r²SCAN run on Au2InLa8 (C2/m) finished: average volume per atom = 32.1 Å³/atom
r²SCAN run on AlLu2Ni2 (Immm) finished: minimum Ni–Ni interatomic distance = 2.45 Å, shortest Ni–Al distance = 2.49 Å, shortest Lu–Ni distance = 2.79 Å
r²SCAN run on LaRhPdAu (Pmmm) finished: C44 = 57.3 GPa, C55 = 46.3 GPa, C66 = 48.0 GPa
HSE run on ErOF (R-3m) finished: net magnetization = 1.00 μB/atom
r²SCAN run on In2Ni3Ti2 (R-3m) finished: 3d-projected electron count per Ti site in the occupied bands = 2.9, occupied Ti 3d band center relative to the Fermi level = -2.43 eV, 3d-projected electron count per Ni site in the occupied bands = 8.8, occupied Ni 3d band center relative to the Fermi level = -2.73 eV, 5s-projected electron count per In site in the occupied bands = 1.1, occupied In 5s band center relative to the Fermi level = -6.62 eV
GGA-PBEsol run on KLaO6Ti2 (C2/m) finished: enthalpy of formation = -3.06 eV/atom
r2SCAN+rVV10 run on B5Bi3O12 (Pnma) finished: shear modulus G = 36.6 GPa, modulus of elasticity = 94.8 GPa, Poisson's ratio = 0.29, calculated density = 6.25 g/cm^3, bulk modulus under hydrostatic loading = 75.8 GPa, universal anisotropy factor AU = 0.63
r2SCAN+rVV10 with HSE06 band edges run on monolayer PbI2 on VS2 (remark: this method failed a lab check: a barrier's change between two contacts, against spectra) finished: Schottky barrier Φp = 1.281 eV
r2SCAN+rVV10 with HSE06 band edges run on Cd2ZnSe2S (Cmc21), N on Se's site (remark: further charges may be stable) finished: (0/-) charge transition level above the VBM = 0.27 eV, (0/-) charge transition level below the CBM = 1.76 eV
r²SCAN run on Pt9Ti2Y (P4/mmm) finished: DOS at EF with SOC = 0.33 per eV per atom, cohesive energy Ec including the spin-orbit interaction = 5.93 eV/atom
r²SCAN run on Li3Mg2RuO6 (C2/m) finished: electron effective mass = 5.30 mₑ
r²SCAN run on Cr4MoW3 (P4/mmm) finished: Mo spin moment magnitude (with SOC) = 0.19 Bohr magnetons, Cr spin moment magnitude (with SOC) = 0.26 Bohr magnetons, net μ_spin (SOC) = 0.35 μB per formula unit